Calculated properties

Within GGA-PBEsol, monoclinic zinc tungstate is found to have a unit cell volume (12 atoms) of 131.6 Å³.

Within BLYP, cubic ZnF$_{2}$ (zinc fluoride) (space group #225) is found to have a unit cell volume (Z = 4) of 135.8 Å³.

Within r²SCAN, orthorhombic Pb$_{8}$S$_{3}$Se$_{5}$ (space group #25) is found to have a unit cell volume of 455.0 Å³, a number of formula units Z of 1 and a volume per atom of 28.44 Å³.

Within PBE+D3, In8Te3Se3S2 (space group Pm) is found to have a unit cell volume of 514.6 Å³ and a number of formula units Z of 1.

Within r²SCAN, orthorhombic O$_{11}$P$_{2}$W$_{2}$ (space group #58) is found to have a unit cell volume of 379.8 Å³ and a number of atoms in the cell of 30.

Within vdW-DF-cx, tetragonal Hf$_{4}$IrTl (space group #123) is found to have a unit cell volume of 120.8 Å³, a number of formula units Z of 1 and a volume per atom of 20.14 Å³.

Within MACE-MPA-0 (machine-learned potential), Mn2Fe4CdSn (space group R-3m) is found to have a unit cell volume (hexagonal axes, 24 atoms) of 333.1 Å³.

Within r2SCAN+rVV10, orthorhombic GaSbTe$_{3}$Zn$_{3}$ (space group #25) is found to have a unit cell volume (Z = 1) of 226.3 Å³.

cubic Bi$_{4}$Ge$_{3}$O$_{12}$ (bismuth germanate) (space group #220) was studied in rev-vdW-DF2, where its unit cell volume (76 atoms) equals 1176 Å³.

trigonal Cd$_{3}$Te$_{4}$Zn (space group #156) was studied in DFT-LDA, where its unit cell volume equals 254.7 Å³, its number of formula units Z equals 1 and its volume per atom equals 31.84 Å³.

Within r²SCAN, trigonal Cu$_{2}$NdO$_{4}$Y (space group #164) is found to have a unit cell volume of 130.2 Å³, a number of formula units Z of 1 and a volume per atom of 16.28 Å³.

rhombohedral Al$_{6}$B$_{8}$Ca$_{3}$O$_{24}$ (space group #146) was studied in r²SCAN, where its unit cell volume (hexagonal axes, 123 atoms) equals 1673 Å³.

hexagonal Ag$_{6}$GaSn (space group #187) was studied in r²SCAN, where its unit cell volume (8 atoms) equals 143.4 Å³.

Sc4Ru2CuSn (space group R-3m) was studied in r²SCAN, where its unit cell volume (hexagonal axes) equals 427.9 Å³ and its number of formula units Z equals 3.

Within GGA-PBE, cubic Fe$_{2}$GaMn (space group #225) is found to have a unit cell volume (Z = 4) of 183.8 Å³.

Within GGA-PBEsol, A15 SiTa$_{3}$ is found to have a unit cell volume (8 atoms) of 130.4 Å³.

Within r2SCAN+rVV10, orthorhombic BaK$_{7}$SbTe$_{3}$ (space group #71) is found to have a unit cell volume of 2178 Å³, a number of atoms in the cell of 48 and a volume per atom of 45.37 Å³.

cubic Al$_{4}$MgO$_{8}$Zn (space group #216) was studied in MACE-MPA-0+D3(BJ) (machine-learned potential), where its unit cell volume (56 atoms) equals 534.6 Å³ and its volume per atom equals 9.546 Å³.

triclinic HfS$_{8}$Zr$_{3}$ (space group #1) was studied in AM05, where its unit cell volume equals 236.8 Å³ and its number of atoms in the cell equals 12.

Within PBE+U, rhombohedral ScCrO$_{3}$ (scandium chromite) (space group #161) is found to have a unit cell volume (hexagonal axes, 30 atoms) of 329.4 Å³.

half-Heusler NiSbTi was studied in r²SCAN, where its unit cell volume (Z = 4) equals 206.9 Å³.

trigonal Hf$_{2}$Te$_{6}$Ti (space group #164) was studied in r2SCAN+D3(BJ), where its unit cell volume equals 265.0 Å³, its number of atoms in the cell equals 9 and its volume per atom equals 29.45 Å³.

Within rev-vdW-DF2, Lu2ZrO4I2 (space group I4/mmm) is found to have a unit cell volume (18 atoms) of 332.1 Å³.

CaLuSe2 (space group R-3m) was studied in GGA-PBEsol, where its unit cell volume (hexagonal axes, Z = 3) equals 275.3 Å³.